DFT results

crystal; symmetry; theory; result
CsInSe3Yb; Cmcm; r2SCAN+rVV10; "electrons per atom (filled shells, Cs 5p) 6.0; band centre from the Fermi level (filled shells, Cs 5p) -10.08 eV; electrons per atom (filled shells, Yb 5d) 1.6; electrons per atom (filled shells, Yb 4f) 13.8; band centre from the Fermi level (filled shells, Yb 4f) -0.30 eV; electrons per atom (filled shells, In 5s) 1.0"
Ca4Al3CrSiBO14; P1; r2SCAN+U; "electrons per atom (filled shells, Al 3p) 0.7; band centre from the valence band top (filled shells, Al 3p) -4.55 eV; electrons per atom (filled shells, Cr 3d) 4.0; band centre from the valence band top (filled shells, Cr 3d) -3.56 eV; electrons per atom (filled shells, Si 3p) 0.9; band centre from the valence band top (filled shells, Si 3p) -5.57 eV"
PaTcIn; C2/m; DFT (r2SCAN); "electrons per atom (filled shells, Pa 6d) 3.0; band centre from the Fermi level (filled shells, Pa 6d) -2.64 eV; electrons per atom (filled shells, Pa 5f) 1.7; band centre from the Fermi level (filled shells, Pa 5f) -1.58 eV; electrons per atom (filled shells, Tc 4d) 6.1; band centre from the Fermi level (filled shells, Tc 4d) -2.40 eV"
Ir2Mg6Pd; P-3m1; DFT (r2SCAN); "electrons per atom (filled shells, Ir 5d) 8.8; band centre from the Fermi level (filled shells, Ir 5d) -2.21 eV; electrons per atom (filled shells, Pd 4d) 9.7; band centre from the Fermi level (filled shells, Pd 4d) -3.36 eV"
ScTe3Y2; Immm; r2SCAN+rVV10; "electrons per atom (filled shells, Y 4d) 2.3; electrons per atom (filled shells, Sc 3d) 2.0; band centre from the Fermi level (filled shells, Sc 3d) -2.68 eV; electrons per atom (filled shells, Te 5s) 1.6; band centre from the Fermi level (filled shells, Te 5s) -12.98 eV; electrons per atom (filled shells, Te 5p) 4.6"
I3RbV; P63cm; r2SCAN+U+rVV10; "electrons per atom (filled shells, Rb 4p) 6.0; band centre from the valence band top (filled shells, Rb 4p) -10.92 eV; electrons per atom (filled shells, V 3d) 3.7; band centre from the valence band top (filled shells, V 3d) -0.84 eV; electrons per atom (filled shells, I 5p) 5.5; band centre from the valence band top (filled shells, I 5p) -2.20 eV"
CuIr2Mg6; P-3m1; DFT (r2SCAN); "electrons per atom (filled shells, Ir 5d) 8.8; band centre from the Fermi level (filled shells, Ir 5d) -2.36 eV; electrons per atom (filled shells, Cu 3d) 9.9; band centre from the Fermi level (filled shells, Cu 3d) -3.34 eV"
GaIr4TiZn2; P4/mmm; DFT (r2SCAN); "electrons per atom (filled shells, Ti 3d) 2.8; band centre from the Fermi level (filled shells, Ti 3d) -3.07 eV; electrons per atom (filled shells, Ir 5d) 8.2; band centre from the Fermi level (filled shells, Ir 5d) -3.04 eV; electrons per atom (filled shells, Zn 3d) 9.9; band centre from the Fermi level (filled shells, Zn 3d) -7.29 eV"
Ge2La6Sn; Immm; DFT (r2SCAN); "electrons per atom (filled shells, Sn 5p) 2.9; band centre from the Fermi level (filled shells, Sn 5p) -1.72 eV; electrons per atom (filled shells, Ge 4s) 1.3; band centre from the Fermi level (filled shells, Ge 4s) -8.11 eV; electrons per atom (filled shells, Ge 4p) 2.8; band centre from the Fermi level (filled shells, Ge 4p) -2.07 eV"
RbPbCuF6; Imma; r2SCAN+U; "electrons per atom (filled shells, Cu 3d) 8.7; band centre from the valence band top (filled shells, Cu 3d) -6.19 eV; electrons per atom (filled shells, F 2p) 5.6; band centre from the valence band top (filled shells, F 2p) -3.09 eV"
Cu2GeSe4Sr; I222; DFT (r2SCAN); "electrons per atom (filled shells, Cu 3d) 9.8; band centre from the valence band top (filled shells, Cu 3d) -2.38 eV; electrons per atom (filled shells, Ge 4s) 1.3; band centre from the valence band top (filled shells, Ge 4s) -10.75 eV; electrons per atom (filled shells, Ge 4p) 2.3; electrons per atom (filled shells, Se 4p) 4.8"
C6H5BF2O2; P21/c; r2SCAN+rVV10; "electrons per atom (filled shells, O 2p) 4.9; band centre from the valence band top (filled shells, O 2p) -4.43 eV; electrons per atom (filled shells, F 2p) 5.3; band centre from the valence band top (filled shells, F 2p) -5.64 eV"
Rb2MgZnF6; P4/mmm; DFT (r2SCAN); "electrons per atom (filled shells, Rb 4p) 6.0; band centre from the valence band top (filled shells, Rb 4p) -7.19 eV; electrons per atom (filled shells, Zn 3d) 10; band centre from the valence band top (filled shells, Zn 3d) -2.96 eV; electrons per atom (filled shells, F 2p) 5.8; band centre from the valence band top (filled shells, F 2p) -1.97 eV"
Mg6O8Ru; Fm-3m; DFT (r2SCAN); "electrons per atom (filled shells, Ru 4d) 5.9; band centre from the valence band top (filled shells, Ru 4d) -4.19 eV; electrons per atom (filled shells, O 2p) 5.3; band centre from the valence band top (filled shells, O 2p) -4.35 eV"
Hf3Ga3Al2; Cmcm; DFT (r2SCAN); "electrons per atom (filled shells, Hf 5d) 3.1; band centre from the Fermi level (filled shells, Hf 5d) -2.04 eV; electrons per atom (filled shells, Ga 4s) 1.0; band centre from the Fermi level (filled shells, Ga 4s) -7.37 eV; electrons per atom (filled shells, Ga 4p) 2.4; band centre from the Fermi level (filled shells, Ga 4p) -3.39 eV"
As4Bi6CaO20; P-1; DFT (r2SCAN); "electrons per atom (filled shells, As 4p) 1.2; band centre from the valence band top (filled shells, As 4p) -4.66 eV; electrons per atom (filled shells, O 2p) 5.0; band centre from the valence band top (filled shells, O 2p) -2.38 eV"